Simulation summary

With RPA@r²SCAN, we obtain for Ti4C2TeSe in P-6m2 an enthalpy of formation of -1.0 eV atom⁻¹.
With r²SCAN + spin-orbit coupling, we obtain for WCrNi14 in P4/mmm, No. 123 a net spin magnetization of 0.18 T.
With r2SCAN meta-GGA, we obtain for La2Mo3O12 in C2/c, No. 15 (for T = 600 K) a median phonon MFP for thermal transport of 4.5 nm, a median group velocity of heat-carrying phonons of 2.0 km s⁻¹ and a median phonon scattering time for heat-carrying modes of 2.2 ps.
With r²SCAN+U, we obtain for CaTi3O(PO4)3 in P2_1/m, No. 11 a P–O nearest-neighbor distance of 1.51 angstrom, a Ti–O nearest-neighbor distance of 1.88 angstrom and a Ca–O nearest-neighbor distance of 2.38 angstrom.
Calculations on Cs3PdS2 in R-3c, No. 167 with r²SCAN+rVV10 yield an electron band mass of 8.00 m₀.
With r2SCAN meta-GGA, we obtain for Mg6Ag10In in P-31m, No. 162 an average Mg Bader charge of 1.55 e, an average Ag Bader charge of -0.89 e and an average In Bader charge of -0.47 e.
Calculations on La2ScAlO6 in P2_1/c, No. 14 with HSE06 hybrid DFT yield a computed electronic band gap of 5.9 eV.
Calculations on Al8O7Cl8 in Cmm2, No. 35 with rev-vdW-DF2 yield a net spin moment of 0.0 μB per atom.
Calculations on Sr4HfO6 in R-3c, No. 167 with r2SCAN meta-GGA yield a Sr c-axis RMS displacement at 298 K of 0.081 angstrom, an rms thermal displacement of Sr atoms normal to the c axis at 298 K of 0.088 angstrom, a Hf c-axis RMS displacement at 298 K of 0.058 angstrom, an rms thermal displacement of Hf atoms normal to the c axis at 298 K of 0.067 angstrom, an O c-axis RMS displacement at 298 K of 0.084 angstrom and an rms thermal displacement of O atoms normal to the c axis at 298 K of 0.095 angstrom.
Calculations on MgCu3 in P6_3/mmc, No. 194 with r2SCAN meta-GGA yield a real permittivity ε′ at 633 nm of -18 and a dielectric loss factor ε″ at 633 nm wavelength of 6.8.
With r2SCAN meta-GGA, we obtain for WSe3 in Im-3, No. 204 (remark: without LO-TO splitting) a top zone-centre optical mode of 273 cm⁻¹.
With r²SCAN+rVV10 with HSE06 band edges, we obtain for Te vacancy in SrLaSbTe in R3m (remark: further charges may be stable) a (2+/1+) level relative to the valence band maximum of 0.44 eV and a (2+/1+) level's depth below the conduction band minimum of 0.47 eV.
Calculations on Ca4SnTe5 in I4/mmm (at 1.5 GPa) with r2SCAN meta-GGA yield a volume per atom of 32 Å^3/atom.
With HSE06 hybrid DFT, we obtain for Ca4SmO(BO3)3 in Cm, No. 8 an ε_inf of 2.90, a n of 1.70, a birefringence Δn of 0.034, a sub-bandgap reflectance of 0.068 and a clamped-ion polarisability of 21.0 Å³ per formula unit.
Calculations on La2PdPtAl2 in Pmc21 with r2SCAN meta-GGA yield a ρ × λ (worst axis) of 49.1 ×10⁻¹⁶ Ω m².
With HSE06 hybrid DFT, we obtain for ordered In0.2Al0.8N in P2_1, No. 4 (temperature: 300, grain: 20) a phonon thermal conductivity along c at room temperature from Boltzmann transport calculations with the HSE06 hybrid functional of 64.43 W m⁻¹ K⁻¹.